Computed values

optB86b-vdW predicts that orthorhombic RuTa3S8 (Imm2) has a density of 6.70 g/cm³, an energy above competing phases of 34 meV/atom and a states at Fermi level of 0.46 per eV per atom.

r²SCAN predicts that tetragonal Ca4Nd4Cu3Al2O16 (I4/mmm) has a density of 5.90 g/cm³, an energy above competing phases of 38 meV/atom and a states at Fermi level of 0.00 per eV per atom.

r²SCAN predicts that monoclinic Cd2Sn2As3P (C2) has a density of 5.40 g/cm³, an energy above competing phases of 2 meV/atom and a cohesive energy of 2.78 eV/atom.

r²SCAN predicts that orthorhombic Ta4NbW (Amm2) has a density of 15.72 g/cm³, a mean distance to the nearest neighbour of 2.809 Å, a lattice constant a of 3.264 Å, a lattice constant b of 4.637 Å, a lattice constant c of 13.97 Å and a mean distance from Nb to its 8 nearest neighbours of 2.850 Å.

r²SCAN+rVV10 predicts that monoclinic Sr(C3HO4N4)2·4H2O (C2/c) has a density of 2.19 g/cm³, an energy above competing phases of 471 meV/atom and a cohesive energy of 4.46 eV/atom.

r²SCAN+U gives Ni3NbO6 (C2/c) a density of 5.79 g/cm³ and an energy above competing phases of 33 meV/atom.

GGA-PBEsol gives full-Heusler Ni2ZrIn a density of 8.88 g/cm³, an energy above competing phases of 0 meV/atom and a states at Fermi level of 0.84 per eV per atom.

r²SCAN gives cubic CaGd2O4 (Fd-3m) a density of 6.03 g/cm³, an energy above competing phases of 78 meV/atom and a cohesive energy of 6.57 eV/atom.

r²SCAN+U predicts that orthorhombic Ba3SrCo4O12 (Pmm2) has a density of 5.95 g/cm³.

r²SCAN gives triclinic ZrTi2Nb3Ni9 (P1) a density of 8.236 g/cm³, a mean distance to the nearest neighbour of 2.498 Å, a lattice constant a of 5.971 Å, a lattice constant b of 5.984 Å, a lattice constant c of 7.015 Å and a mean distance from Nb to its 12 nearest neighbours of 2.684 Å.

r²SCAN gives rhombohedral CsTe2O6 (R-3m) a density of 5.69 g/cm³, an energy above competing phases of -99 meV/atom and a cohesive energy of 3.77 eV/atom.

r²SCAN gives CaCd4O5 (I4/m) a density of 7.20 g/cm³, an energy above competing phases of -1 meV/atom and a cohesive energy of 3.72 eV/atom.

r²SCAN predicts that rhombohedral In2Se (indium(I) selenide) (R-3m) has a density of 6.211 g/cm³, a mean distance to the nearest neighbour of 2.928 Å, a lattice constant a of 4.091 Å, a lattice constant c of 34.15 Å and a mean distance from the Se site to its 6 nearest neighbours of 2.950 Å. When In2Se (phase not stated) is measured, the density is 6.17 g/cm³.

r²SCAN gives orthorhombic OsIr2ZnGa2Ge2 (Pnn2) a density of 12.72 g/cm³ and a cohesive energy of 4.94 eV/atom.

HSE predicts that trigonal Mg3Zn2HgS6 (P3m1) has a density of 3.702 g/cm³, a mean distance to the nearest neighbour of 2.412 Å, a lattice constant a of 3.982 Å, a lattice constant c of 19.49 Å and a mean distance from the Zn site to its 4 nearest neighbours of 2.394 Å.

r²SCAN gives tetragonal Cu4Ag (P4/nmm) a density of 9.51 g/cm³, an energy above competing phases of 52 meV/atom, a cohesive energy of 3.64 eV/atom and a states at Fermi level of 0.28 per eV per atom.

r²SCAN+U gives Ca8GaCr7F40 (P-1) a density of 3.18 g/cm³ and an energy above competing phases of 6 meV/atom.

HSE predicts that orthorhombic Rb2PdClF2Br (Amm2) has a density of 3.823 g/cm³, a mean distance to the nearest neighbour of 2.379 Å, a lattice constant a of 4.076 Å, a lattice constant b of 10.89 Å, a lattice constant c of 8.425 Å and a mean distance from F to its nearest neighbour of 1.973 Å.

r²SCAN predicts that tetragonal LiMn2Pd3 (P4/mmm) has a density of 8.51 g/cm³, an energy above competing phases of 11 meV/atom, a cohesive energy of 3.88 eV/atom and a states at Fermi level of 0.32 per eV per atom.

r²SCAN+rVV10 predicts that melt-quenched amorphous Ti22.2Nb9.5O68.3 (remark: a learned potential made the glass) has a density of 4.05 g/cm³.

r²SCAN predicts that tetragonal Ti2MnFeRuCu (P4/nmm) has a density of 7.60 g/cm³, an energy above competing phases of 33 meV/atom, a cohesive energy of 4.94 eV/atom and a states at Fermi level of 0.38 per eV per atom.

r²SCAN gives rhombohedral CaIn2 (R-3m) a density of 5.038 g/cm³, a mean distance to the nearest neighbour of 3.110 Å, a lattice constant a of 3.857 Å, a lattice constant c of 20.70 Å and a mean distance from the In site to its 7 nearest neighbours of 3.257 Å.

r²SCAN predicts that orthorhombic Ca2CoIrN2 (Pmmm) has a density of 6.32 g/cm³.

r²SCAN gives monoclinic Cd2BeO3 (P2_1) a density of 6.99 g/cm³, an energy above competing phases of 63 meV/atom and a cohesive energy of 4.18 eV/atom.